DFT results

Calculations on Cs2PtVS4 (Fddd, No. 70) with r2SCAN+rVV10 yield an average net Bader charge per Cs atom of 0.82 e, an average net Bader charge per Pt atom of 0.01 e, an average net Bader charge per V atom of 1.54 e and an average net Bader charge per S atom of -0.80 e.
With r2SCAN+rVV10, we obtain for Li2SrOsCl8 (P-1) an electron effective mass for density of states calculations of 15 m_e, an effective density of states in the conduction band at room temperature of 1.4e+21 cm^-3, an energy difference from the first conduction band to the next with the same spin of 0.06 eV, an effective mass of a hole (m*h) of 18 m_e, a DOS effective mass m*_DOS (holes) of 11 m_e and an effective density of states for holes at room temperature of 9.2e+20 cm^-3.
With r2SCAN+rVV10 shifted to the HSE06 gap, we obtain for CsAg2Br2F (P21/m) a threshold energy for direct absorption of 1 per micrometer of 3.49 eV, a calculated excess of the optical onset over the energy gap of 0.76 eV, a threshold energy for direct absorption of 10 per micrometer of 4.50 eV, a direct-transition absorption coefficient α(589 nm) of 0.00 per μm and a photovoltaic efficiency limit of a 0.5 μm film from direct optical transitions of 1.7 %.
With r2SCAN, at 300 K with vibrations, we obtain for YZrFe4 (F-43m) a mean atomic volume at room temperature (r²SCAN, lattice vibrations included) of 15.91 Å³/atom.
Calculations on the La2BiO2(101)/hexagonal CdS(0001)B interface, lattice match 2 with r2SCAN+rVV10 (remark: this method failed a lab check: work of separation) yield an interface separation energy of 1.15 J m-2.
With r2SCAN, we obtain for Tm3PbC (Pm-3m, No. 221) an absorption cross section per unit volume of a small sphere in water from 400 to 700 nm of 14 μm²/μm³ and an absorption cross section per unit volume of a small sphere in water from 700 to 1350 nm of 4.8 μm²/μm³.
Calculations on cobalt ludwigite (Co3O2(BO3)) with HSE06 yield an ε∞ of 4.81, a refractive index (RI) of 2.19, a double refraction of 0.128, a below-gap reflectance of 0.140 and an electronic polarizability of 11.1 Å³ per formula unit.
Calculations on the PtSTe/WSi2N4 vdW heterojunction with r2SCAN+rVV10 yield an E_bind of 16.76 meV Å⁻², an interlayer spacing of 3.655 Å and a dipole-induced potential step at the interface of 0.16 eV.
Calculations on ZrNbSi2As2 (P4mm, No. 99) with r2SCAN (remark: without LO-TO splitting) yield a highest-frequency Γ mode without LO–TO splitting of 365 cm⁻¹.
Calculations on the Mn_V defect in B2 VRu (6.25% Mn) with TM (remark: doubtful: the cells may be in different spin or electronic states, so their differences needn't come from the stated change) yield a DOS near EF (about ±0.4 eV) of 1.230 states/eV per atom.
Calculations on RbMgAsBr6 (P312) with r2SCAN+SOC yield a formation energy of -1.34 eV per atom.
Calculations on CuAg8Zn2 (C2/m) with r2SCAN yield an imaginary dielectric function ε2 (interband only) at 0.5 eV of 49, an imaginary dielectric function ε2 (interband only) at 0.75 eV of 20, an imaginary dielectric function ε2 (interband only) at 1 eV of 7.6, an imaginary dielectric function ε2 (interband only) at 1.25 eV of 3.9, an imaginary dielectric function ε2 (interband only) at 1.5 eV of 2.6 and an imaginary dielectric function ε2 (interband only) at 2 eV of 1.5.